Na6TeO6 (sodium orthotellurate) [P21/c, No. 14] was studied in derived from diffusion Monte Carlo on cohesion (with LDA's fixed nodes) and from the RPA on formation and cohesion (on r2SCAN's orbitals), where its RPA underestimation of the cohesive energy equals 0.05 eV/atom.

Ca3SrO4 [Pm-3m, No. 221] was studied in derived from diffusion Monte Carlo on cohesion (with LDA's fixed nodes) and from the RPA on formation and cohesion (on r2SCAN's orbitals), where its RPA underestimation of the cohesive energy equals 0.24 eV/atom.